a-Al2O3–P2O5–SiO2 (53.5 mol% Al2O3, 21.9 mol% P2O5, 24.6 mol% SiO2) by r²SCAN+rVV10 (remark: a learned potential made the glass) → vibrational entropy at 300 K 1.67 k_B per atom, zero-point energy (ZPE) 99.2 meV atom⁻¹
amorphous Sb40Se38S22 by r²SCAN+rVV10 (remark: a learned potential made the glass) → vibrational entropy at 300 K 5.10 k_B per atom, zero-point energy (ZPE) 25.3 meV atom⁻¹
a-HfO2–Ta2O5 (81 mol% HfO2, 19 mol% Ta2O5) by r²SCAN+rVV10 (remark: a learned potential made the glass) → vibrational entropy at 300 K 2.41 k_B per atom, zero-point energy (ZPE) 69.6 meV atom⁻¹
amorphous Sb32Ge7Se61 by r²SCAN+rVV10 (remark: a learned potential made the glass) → vibrational entropy at 300 K 5.29 k_B per atom, zero-point energy (ZPE) 23.2 meV atom⁻¹